| Compound | Space group | Theory | Result |
|---|---|---|---|
| VW$_{6}$Cr | Cmmm, #65 | r2SCAN | density of states at the Fermi energy including spin-orbit interaction 0.42 per eV per atom; atomisation energy per atom including spin-orbit effects 6.69 eV atom⁻¹ |
| HfCuZn4 | P4/mmm | r2SCAN | density of states at the Fermi energy including spin-orbit interaction 0.35 per eV per atom; atomisation energy per atom including spin-orbit effects 2.76 eV atom⁻¹ |
| BaSr2CaPt | P4/mmm | r2SCAN | density of states at the Fermi energy including spin-orbit interaction 0.67 per eV per atom |
| La$_{8}$Rh$_{2}$Ir$_{3}$ | C2/m, #12 | r2SCAN | density of states at the Fermi energy including spin-orbit interaction 0.62 per eV per atom; atomisation energy per atom including spin-orbit effects 5.32 eV atom⁻¹ |
| CeW$_{2}$Si$_{2}$C | P4/mmm, #123 | r2SCAN | density of states at the Fermi energy including spin-orbit interaction 0.45 per eV per atom |
| GdPaTe4 | Imm2 | r2SCAN+rVV10 | density of states at the Fermi energy including spin-orbit interaction 0.19 per eV per atom |
| Co$_{2}$Rh$_{2}$IrPt$_{2}$ | C2/m, #12 | r2SCAN | density of states at the Fermi energy including spin-orbit interaction 1.03 per eV per atom; atomisation energy per atom including spin-orbit effects 5.22 eV atom⁻¹ |
| Sc$_{2}$FePt$_{3}$Si$_{4}$ | P-4m2, #115 | r2SCAN | density of states at the Fermi energy including spin-orbit interaction 0.47 per eV per atom; atomisation energy per atom including spin-orbit effects 5.57 eV atom⁻¹ |
| SrHfZr$_{2}$N$_{4}$ | R3m, #160 | r2SCAN | density of states at the Fermi energy including spin-orbit interaction 0.21 per eV per atom |
| NiInTaSe3 | P21/m | r2SCAN | density of states at the Fermi energy including spin-orbit interaction 0.11 per eV per atom |
| Sr$_{3}$Pt$_{2}$Ge$_{4}$ | C2/m, #12 | r2SCAN | density of states at the Fermi energy including spin-orbit interaction 0.31 per eV per atom |
| Ca$_{2}$Pt$_{7}$Al$_{12}$ | P-6, #174 | r2SCAN | density of states at the Fermi energy including spin-orbit interaction 0.33 per eV per atom; atomisation energy per atom including spin-orbit effects 4.97 eV atom⁻¹ |